Ca2MgAl6C6 in P-31m by DFT (PBEsol) => enthalpy of formation -0.2 eV atom⁻¹
Hf2Pt6B in Fm-3m by TPSS => density of states N(E) averaged over approximately E_F ± 0.2 eV 0.984 states/eV per atom
Ni2Au3CuSn6(11-20) in P-31m, trigonal, 7.2 Å thick film by AM05 => density of states N(E) averaged over approximately E_F ± 0.2 eV 0.556 states/eV per atom
Fe4PtPdNi2 in Cmmm, orthorhombic, pressure: 2.5 GPa by r2SCAN+rVV10 => average volume per atom 12 Å³/atom